Crystal; Symmetry; Functional; Curie temperature [K]; Mean field temperature [K]; Curie Weiss temperature [K]; Magnon bandwidth [meV]
RbNiVS3; P21/m; r2SCAN; 268; 426; 426; 210